LDA predicts that intermetallic Co₄CuIn₃ (P4/mmm, no. 123) (remark: another spin order may be lower) has a total spin moment of 1.36 μB per formula unit.
r2SCAN+rVV10 gives Ba3Ge3I2 (C2/m) a total spin moment of 0.00 μB per formula unit.
r²SCAN predicts that BaAgCrTeO₆ (F4̄3m, no. 216) has a total spin moment of 0.00 μB per formula unit.
HISS gives Nb₃TaCo₄Si₄ (niobium tantalum cobalt silicide) (Pmm2, no. 25) (remark: another spin order may be lower) a total spin moment of 7.57 μB per formula unit.
r²SCAN predicts that Ca₂CuZnAl₂Sb₂O₁₂ (P4₂/n, no. 86) (remark: the magnetic order is undecided) has a total spin moment of 1.0 μB per formula unit.
HSE06 gives NiMnO₃ (nickel manganese oxide) (Ibca, no. 73) a total spin moment of 1.0 μB per formula unit.
r2SCAN+D4 gives BiAlO3 (R-3) a total spin moment of 0.00 μB per formula unit.
r2SCAN+rVV10 gives Ga(C2N3)(CN2) (Pnma) a total spin moment of 0.00 μB per formula unit.
PBE gives LiLa4AuO8 (Cmmm) a total spin moment of 0.00 μB per formula unit.
r²SCAN predicts that Y₂MgN (yttrium magnesium nitride) (P6₃/mmc, no. 194) has a total spin moment of 0.00 μB per formula unit.
r²SCAN gives Sr2GaTaO6 (I4/m) a total spin moment of 0.00 μB per formula unit.
r²SCAN gives Pd₅B₂ (palladium boride) (C2/c, no. 15) a total spin moment of 0.00 μB per formula unit.
r²SCAN predicts that intermetallic Hf₄ZrTi (P6̄m2, no. 187) (remark: the magnetic order is undecided) has a total spin moment of 0.22 μB per formula unit.
r²SCAN gives K2PtAs2 (Cmcm) a total spin moment of 0.00 μB per formula unit.
r2SCAN+U predicts that Rb₂Co₂O₅ (rubidium cobalt oxide) (R3̄m, no. 166) has a total spin moment of 0.00 μB per formula unit.
r2SCAN+rVV10 predicts that In₃O₄ (indium oxide) (Fd3̄m, no. 227) has a total spin moment of 0.00 μB per formula unit.
r²SCAN gives HfZrCoNi₃Si₄ (P2, no. 3) (remark: another spin order may be lower) a total spin moment of 1.40 μB per formula unit.
r2SCAN+rVV10 gives Ac₄PoTe₅ (P2₁/c, no. 14) a total spin moment of 0.00 μB per formula unit.
HSE06 gives CuInTe2 (I-42d) a total spin moment of 0.00 μB per formula unit.
r2SCAN+U gives K₂CoO₃ (potassium cobalt oxide) (Cmcm, no. 63) a total spin moment of 0.00 μB per formula unit.
r²SCAN gives TiTa3Co8Ga3Si (Pm-3m) a total spin moment of 8.0 μB per formula unit.
r²SCAN gives Ga₈Zr₂N₉ (gallium zirconium nitride) (P3m1, no. 156) a total spin moment of 0.00 μB per formula unit.
r2SCAN+U gives Sr₅Cr₃F₁₉ (strontium chromium fluoride) (P1, no. 1) a total spin moment of 9.00 μB per formula unit.
HSE06 predicts that intermetallic Gd₃MgCd₁₂ (P6̄m2, no. 187) (remark: another spin order may be lower) has a total spin moment of 22.71 μB per formula unit.
r2SCAN+rVV10 predicts that La₆P₅ (lanthanum phosphide) (C2/m, no. 12) has a total spin moment of 1.06 μB per formula unit.
PBEsol gives Ba₂Fe₂OSe₂Br₂ (I4/mmm, no. 139) (remark: another spin order may be lower) a total spin moment of 7.71 μB per formula unit.
r²SCAN gives Zr₂Re₇N₁₄ (zirconium rhenium nitride) (Amm2, no. 38) a total spin moment of 0.00 μB per formula unit.
PBEsol predicts that ReSTe (P-6m2) has a total spin moment of 0.20 μB per formula unit.
HSE06 predicts that CoRh₂O₄ (cobalt rhodite) (Fd3̄m, no. 227) has a total spin moment of 0.00 μB per formula unit.
optB86b-vdW gives PdIn₄Br₄ (palladium indium bromide) (P4̄3m, no. 215) a total spin moment of 0.00 μB per formula unit.
r²SCAN gives MgRu2Ge2 (I4/mmm) a total spin moment of 0.00 μB per formula unit.
r²SCAN predicts that Y2Co2Al (Immm) (remark: the magnetic order is undecided) has a total spin moment of 2.29 μB per formula unit.